DFT results

Within r²SCAN, La2Rh4FeAs3 (P-4m2) is found to have a cell volume V (Z = 1) of 182.5 Å³ and a volume per atom of 18.25 Å³.
Within r²SCAN, Ga5RuO4 (P2/m) is found to have a volume of the conventional unit cell of 133.4 Å³, a number of formula units Z of 1 and a volume per atom of 13.34 Å³.
Within r2SCAN+U+rVV10, Mo3O3Cl11 (P1) is found to have a volume of the unit cell of 418.7 Å³, a number of formula units Z of 1 and a volume per atom of 24.63 Å³.
Within r²SCAN, Cs2MnF6 (P-3m1) is found to have a unit-cell volume (Z = 1) of 160.5 Å³.
Within rVV10, Mo2Re2S5Te3 (P3m1) is found to have a unit cell volume of 254.4 Å³ and a number of formula units Z of 1.
Rb2TiBrCl5 (I4mm) was studied in PET-OMat-S+D3(BJ) (machine-learned potential), where its unit-cell volume (Z = 2) equals 507.1 Å³.
PSe (P-3m1) was studied in LDA, where its unit cell volume (Z = 6) equals 227.7 Å³.
rutile-type MoO2 was studied in PBE, where its unit cell volume equals 67.01 Å³ and its number of formula units Z equals 2.